{"formula": "NiSbSe4", "sg": "P2/m, monoclinic", "xc": "r2SCAN+rVV10", "V_zz(Ni) [×10²¹ V/m²]": 1.08, "(V_xx − V_yy)/V_zz at the Ni site": 0.18, "Ni NQCC (absolute value) [MHz]": 4.23, "Ni NQR frequency ν_NQR (highest line) [MHz]": 2.12, "V_zz(Sb) [×10²¹ V/m²]": -3.57, "(V_xx − V_yy)/V_zz at the Sb site": 0.84}
{"formula": "Y2Pd3AgSi4", "sg": "P-4m2", "xc": "r²SCAN", "V_zz(Y) [×10²¹ V/m²]": 2.83, "(V_xx − V_yy)/V_zz at the Y site": 0.23, "V_zz(Ag) [×10²¹ V/m²]": -1.38, "(V_xx − V_yy)/V_zz at the Ag site": 0.00}